compound & space group & functional & remark & theoretical bandgap [eV] \\
\hline
Au$_3$InSc$_4$ & No. 166 & DFT-HSE06 & - & 0.00 \\
AgAu$_2$InSb$_2$ & No. 115 & DFT-PBEsol & - & 0.00 \\
Mg$_3$STe$_3$Zn & No. 160 & DFT (LDA) & - & 1.23 \\
Cd$_2$OS & No. 122 & DFT-r2SCAN & - & 0.65 \\
rhombohedral Cl$_3$CsGe & No. 160 & rVV10 & - & 1.29 \\
CuS$_7$Sm$_3$Sn & No. 173 & DFT-HSE06 & 4f levels left out & 2.66 \\
C$_{18}$H$_{10}$Cl$_8$CuF$_4$N$_2$S$_2$ & No. 2 & DFT-HSE06 & - & 3.24 \\
SrZnAs2O7 & P21/c & DFT-HSE06 & - & 5.11 \\